Computed values

## (100)-oriented CuC4ONH7Cl surface (space group C2/m, monoclinic), terminated by O (out of CuC2ONH2) over H (out of 3 H), C, CH2, 2 H (out of 3 H), CuC2NH2 (out of CuC2ONH2) and 2 Cl, from the bulk band edges
r²SCAN+rVV10 results
CBM depth below vacuum: 2.48 eV

## (100)-oriented double perovskite Ba2MgMoO6 surface, terminated by half a plane of Ba over O, from the bulk band edges
HSE06 results
CBM depth below vacuum: 1.48 eV

## (10-1)-oriented cryolite-type sodium hexafluorogallate surface, terminated by F over F, F and Na, from the bulk band edges
r2SCAN results
CBM depth below vacuum: 2.13 eV

## (111)-oriented thiospinel FeSc2S4 surface, terminated by half a plane of Sc over Fe, from the bulk band edges
r2SCAN results
CBM depth below vacuum: 3.99 eV